We ran r2SCAN on Hf₅Sb₃ [I4/mcm, tetragonal] and found that its magnetic moment is 0.00 μB per formula unit.
We ran r2SCAN+rVV10 on La₂O₂(C₄O₄) [C2/m, monoclinic] and found that its net moment is 0.00 μB per formula unit.
We ran r2SCAN on Ag₂HgGeS₄ [Pc, monoclinic] and found that its net moment is 0.00 μB/formula unit.
When CoMn₂Rh₃O₈ [R3̄m, rhombohedral] is calculated with r2SCAN, the magnetic moment is 0.00 μB per formula unit.
When FeBe₃ [Pmmn, orthorhombic] is calculated with r2SCAN, the magnetic moment is 0.00 μB/formula unit.
When Na₂AgP₄O₁₂ [C2/c, monoclinic] is calculated with r2SCAN, the magnetic moment per formula unit is 1.00 μB.
We ran r2SCAN on Sr₄Ta₂O₉ [P3̄c1, trigonal] and found that its net moment is 0.00 μB/formula unit.
We ran r2SCAN on CsSn₂BS₆ [P1, triclinic] and found that its total magnetic moment is 0.00 μB/formula unit.
We ran r2SCAN+rVV10 on AgInSiTe₄ [I4̄, tetragonal] and found that its magnetic moment per formula unit is 0.00 μB.
We ran r2SCAN+rVV10 on Cs₂HgSiTe₄ [I4̄2m, tetragonal] and found that its net moment per formula unit is 0.00 μB.
We ran HLE16 on CuS₂C₂O₆F₆ [P1̄, triclinic] (remark: other calculations of this phase find no net moment) and found that its magnetic moment per formula unit is 1.00 μB.
We ran r2SCAN on CaCuB₃As [I4/mmm, tetragonal] and found that its magnetic moment is 0.00 μB per formula unit.
When BaMgSn₂Se₆ [P1, triclinic] is calculated with r2SCAN, the net magnetic moment per formula unit is 0.00 μB.
We ran r2SCAN+rVV10 on Hg2Cd2ZnSe5 [C2] and found that its total spin moment is 0.00 μB/formula unit.
When cubic Laves phase YCo₂ [Fd3̄m, cubic] is calculated with HSE06, the magnetic moment is 1.90 μB/formula unit.
When MnFeSn4 [I422] is calculated with PBEsol (remark: other calculations of this phase find no net moment), the total spin moment is 3.4 μB/formula unit.